| Crystal | Symmetry | Method | Result | observed |
|---|---|---|---|---|
| rhombohedral perovskite LaNiO3 | - | GGA-PBE | density 7.10 g/cm³; energy relative to the most stable decomposition products -47 meV/atom; E_coh per atom 5.82 eV/atom; DOS at the Fermi level 0.35 per eV per atom | density = 7.219 g/cm³ (rhombohedral) |
| cobalt(II) fluoride | P4_2/mnm | r2SCAN+U | density 4.59 g/cm³; energy relative to the most stable decomposition products -336 meV/atom | density = 4.46 g/cm³ (tetragonal) |
| ordered Rb0.5K0.5PdF3 | Pmma | r²SCAN | density 4.79 g/cm³; energy relative to the most stable decomposition products -2 meV/atom; E_coh per atom 3.64 eV/atom | - |
| Cs2Ni3S4 | P6_3/mmc | r²SCAN | density 4.19 g/cm³; energy relative to the most stable decomposition products -107 meV/atom; E_coh per atom 3.92 eV/atom | - |
| Na2VIO7 | P-1 | r2SCAN+U | density 3.95 g/cm³; energy relative to the most stable decomposition products 42 meV/atom | - |
| LiSrP | P6_3/mmc | r²SCAN | density 3.13 g/cm³; energy relative to the most stable decomposition products -69 meV/atom; E_coh per atom 3.41 eV/atom | - |
| LiScSn | F-43m | GGA-PBE | density 4.47 g/cm³; energy relative to the most stable decomposition products 230 meV/atom; E_coh per atom 3.32 eV/atom; DOS at the Fermi level 0.20 per eV per atom | - |
| CrAsO4 | Cm | r2SCAN+U | density 5.51 g/cm³ | - |
| Cu2BeSiTe4 | I-4 | r²SCAN | density 5.59 g/cm³; energy relative to the most stable decomposition products 5 meV/atom; E_coh per atom 3.37 eV/atom | - |
| Ca2YF7 | C2/c | r²SCAN | density 3.94 g/cm³; energy relative to the most stable decomposition products 57 meV/atom; E_coh per atom 5.73 eV/atom | - |
| KH4Cl5 | I-42m | r2SCAN+rVV10 | density 1.58 g/cm³; energy relative to the most stable decomposition products 21 meV/atom; E_coh per atom 2.64 eV/atom | - |
| LiF·H2O | P2 | r2SCAN+rVV10 | density 1.91 g/cm³; energy relative to the most stable decomposition products 57 meV/atom; E_coh per atom 3.87 eV/atom | - |
| ordered Ga2Ge0.5Si0.5Te | P-42c | r²SCAN | density 5.04 g/cm³; energy relative to the most stable decomposition products 19 meV/atom; E_coh per atom 3.27 eV/atom | - |
| tantalum dioxyfluoride | Pmma | r²SCAN | density 6.43 g/cm³; E_coh per atom 6.85 eV/atom | - |
| Th3P4-type La3Se4 | - | r²SCAN | density 6.45 g/cm³; energy relative to the most stable decomposition products 18 meV/atom; E_coh per atom 5.43 eV/atom; DOS at the Fermi level 0.97 per eV per atom | - |
| calcium metatantalate | Aea2 | r²SCAN | density 7.36 g/cm³; energy relative to the most stable decomposition products 31 meV/atom; E_coh per atom 7.15 eV/atom | - |
| LuScIr2 | Fm-3m | GGA-PBE | density 14.00 g/cm³; E_coh per atom 6.67 eV/atom; DOS at the Fermi level 0.31 per eV per atom | - |
| LiBe2AlTe4 | I-4 | r2SCAN+rVV10 | density 4.58 g/cm³; energy relative to the most stable decomposition products 34 meV/atom; E_coh per atom 3.50 eV/atom | - |
| LaBe2H7 | R-3m | r²SCAN | density 2.50 g/cm³; E_coh per atom 3.06 eV/atom | - |
| KAgZrSe3 | Cmcm | GGA-PBE | density 5.00 g/cm³; E_coh per atom 3.96 eV/atom | - |
| tantalum dinitride | P2_1/c | r²SCAN | density 11.50 g/cm³; energy relative to the most stable decomposition products 324 meV/atom; E_coh per atom 6.65 eV/atom | - |
| ScNbN2 | P63/mmc | r²SCAN | density 6.38 g/cm³; energy relative to the most stable decomposition products -107 meV/atom; E_coh per atom 6.88 eV/atom | - |
| Ta2MoN3 | P-6 | GGA-PBEsol | density 12.55 g/cm³; avg. NN distance r_NN 2.060 Å; lattice parameter a 5.149 Å; length of lattice vector c 2.881 Å; average Mo-site bond length (6 nearest neighbors) 2.146 Å | - |
| Li2BaSnSe4 | I-42m | r2SCAN+rVV10 | density 4.54 g/cm³; energy relative to the most stable decomposition products -35 meV/atom; E_coh per atom 3.83 eV/atom | - |
| LiHfSe2 | P3m1 | r²SCAN | density 6.61 g/cm³; energy relative to the most stable decomposition products 75 meV/atom; E_coh per atom 4.65 eV/atom; DOS at the Fermi level 0.36 per eV per atom | - |
| LaY2Cu4 | Immm | r²SCAN | density 6.37 g/cm³; energy relative to the most stable decomposition products 20 meV/atom; E_coh per atom 4.17 eV/atom; DOS at the Fermi level 0.68 per eV per atom | - |
| perovskite lanthanum tungsten nitride | - | r²SCAN | density 9.34 g/cm³; energy relative to the most stable decomposition products -93 meV/atom; E_coh per atom 6.47 eV/atom | - |
| BaYbCdSb2 | Cmc2_1 | r2SCAN+rVV10 | density 6.87 g/cm³; energy relative to the most stable decomposition products -28 meV/atom; E_coh per atom 3.33 eV/atom; DOS at the Fermi level 0.26 per eV per atom | - |
| CeMg2Ge2 | P-3m1 | GGA-PBE | density 4.64 g/cm³; energy relative to the most stable decomposition products -10 meV/atom; E_coh per atom 3.46 eV/atom | - |
| ordered Ta0.5Nb0.5Mo | P4/mmm | GGA-PBEsol | density 11.86 g/cm³; avg. NN distance r_NN 2.766 Å; lattice parameter a 3.195 Å; length of lattice vector c 6.387 Å; average Mo-site bond length (13 nearest neighbors) 2.931 Å | - |
| Rb4ZrS4 | P-421c | GGA-PBE | density 2.88 g/cm³; E_coh per atom 3.76 eV/atom | - |
| BiGaO3 | Pmc2_1 | r²SCAN | density 8.44 g/cm³; E_coh per atom 4.39 eV/atom | - |